First-principles data

Within r²SCAN, trigonal GdO4Rb2Y [P-3m1, #164] is found to have a quadrupole coupling size (Gd) of 532 MHz, a highest NQR line (Gd) of 266 MHz, a field gradient Vzz (Y) of 9.56 ×10²¹ V/m² and a field gradient's asymmetry (Y) of 0.00.
Within r²SCAN+rVV10, rhombohedral ordered RaSe0.5S0.5 [R-3m, #166] is found to have a quadrupole coupling size (S) of 0.465 MHz and a highest NQR line (S) of 0.233 MHz.
Within r²SCAN, tetragonal CuGa5Mo2 [P-4m2, #115] is found to have a quadrupole coupling size (Cu) of 15.4 MHz and a highest NQR line (Cu) of 7.70 MHz.
monoclinic O21P6Ta2Zn [P2_1/c, #14] was studied in r²SCAN, where its quadrupole coupling size (Ta) equals 398 MHz and its highest NQR line (Ta) equals 79.8 MHz.
Within r²SCAN, cubic Er3Ga2Ni6 [Im-3m, #229] is found to have a quadrupole coupling size (Ga) of 21.6 MHz and a highest NQR line (Ga) of 10.8 MHz.
Within r²SCAN, monoclinic Na3LiTi2Si4O14·2H2O [C2/c, #15] is found to have a quadrupole coupling size (Ti) of 14.4 MHz and a highest NQR line (Ti) of 2.79 MHz.
monoclinic CsI8Rb2Th [P2/m, #10] was studied in r²SCAN+rVV10, where its quadrupole coupling size (Rb) equals 8.35 MHz, its highest NQR line (Rb) equals 4.37 MHz, its field gradient Vzz (Th) equals -8.91 ×10²¹ V/m², its field gradient's asymmetry (Th) equals 0.69, its quadrupole coupling size (Th) equals 670 MHz and its highest NQR line (Th) equals 186 MHz.
rhombohedral NiRh3Sr2 [R-3m, #166] was studied in r²SCAN, where its quadrupole coupling size (Ni) equals 6.11 MHz, its highest NQR line (Ni) equals 3.06 MHz, its field gradient Vzz (Rh) equals -4.08 ×10²¹ V/m² and its field gradient's asymmetry (Rh) equals 0.43.
Within r²SCAN, rhombohedral Ga4Ir2RuSr [R-3m, #166] is found to have a quadrupole coupling size (Ru) of 33.4 MHz and a highest NQR line (Ru) of 10.0 MHz.
orthorhombic Al2Se4Sr [Cccm, #66] was studied in r²SCAN+rVV10, where its quadrupole coupling size (Al) equals 3.02 MHz and its highest NQR line (Al) equals 0.889 MHz.
Within r²SCAN, orthorhombic AlHf2NZr [Cmcm, #63] is found to have a quadrupole coupling size (Zr) of 55.4 MHz, a highest NQR line (Zr) of 16.3 MHz, a field gradient Vzz (Al) of 2.74 ×10²¹ V/m², a field gradient's asymmetry (Al) of 0.50, a quadrupole coupling size (Al) of 9.72 MHz and a highest NQR line (Al) of 2.79 MHz.
KCu4Se3 [P4/mmm] was studied in r²SCAN, where its quadrupole coupling size (Cu) equals 17.3 MHz and its highest NQR line (Cu) equals 8.67 MHz.
Within r²SCAN, tetragonal AlCr2Mn [P4mm, #99] is found to have a quadrupole coupling size (Al) of 2.14 MHz and a highest NQR line (Al) of 0.643 MHz.
Within r²SCAN, tetragonal MgNi4Sn3Sr2 [P-4m2, #115] is found to have a quadrupole coupling size (Mg) of 4.86 MHz and a highest NQR line (Mg) of 1.46 MHz.
trigonal In2LaYZn2 [P-3m1, #164] was studied in r²SCAN, where its quadrupole coupling size (In) equals 124 MHz and its highest NQR line (In) equals 20.7 MHz.
Within r²SCAN, orthorhombic CaLaSi2 [Pmc2_1, #26] is found to have a quadrupole coupling size (La) of 36.2 MHz and a highest NQR line (La) of 7.71 MHz.
monoclinic I3InNaRb [P2_1/m, #11] was studied in r²SCAN+rVV10, where its quadrupole coupling size (Na) equals 0.777 MHz, its highest NQR line (Na) equals 0.404 MHz, its field gradient Vzz (In) equals -7.42 ×10²¹ V/m², its field gradient's asymmetry (In) equals 0.52, its quadrupole coupling size (In) equals 139 MHz and its highest NQR line (In) equals 22.6 MHz.
Within r²SCAN+U, rhombohedral B2GeNiO6 [R-3, #148] is found to have a quadrupole coupling size (Ge) of 2.82 MHz, a highest NQR line (Ge) of 0.470 MHz, a field gradient Vzz (B) of 2.84 ×10²¹ V/m², a field gradient's asymmetry (B) of 0.00, a quadrupole coupling size (B) of 2.79 MHz and a highest NQR line (B) of 1.39 MHz.
Within r²SCAN, hexagonal Bi2MgSc6 [P-62m, #189] is found to have a quadrupole coupling size (Bi) of 68.7 MHz and a highest NQR line (Bi) of 11.5 MHz.
Within r²SCAN, orthorhombic InNb10Sn3Ti2 [Pmmm, #47] is found to have a quadrupole coupling size (In) of 29.2 MHz and a highest NQR line (In) of 4.51 MHz.
Within r²SCAN+rVV10, CrSbS3 [P21/m] is found to have a quadrupole coupling size (Sb) of 182 MHz and a highest NQR line (Sb) of 53.4 MHz.
monoclinic O10Sc2Si3Sr [P2_1/m, #11] was studied in r²SCAN, where its quadrupole coupling size (Sc) equals 18.9 MHz and its highest NQR line (Sc) equals 3.82 MHz.
monoclinic Ba3InPd [C2/m, #12] was studied in r²SCAN, where its quadrupole coupling size (In) equals 219 MHz and its highest NQR line (In) equals 35.5 MHz.
tetragonal AsLaNiRhSn [P4/nmm, #129] was studied in r²SCAN, where its quadrupole coupling size (Ni) equals 6.87 MHz, its highest NQR line (Ni) equals 3.44 MHz, its field gradient Vzz (Rh) equals -2.38 ×10²¹ V/m², its field gradient's asymmetry (Rh) equals 0.00, its field gradient Vzz (Sn) equals -2.30 ×10²¹ V/m² and its field gradient's asymmetry (Sn) equals 0.00.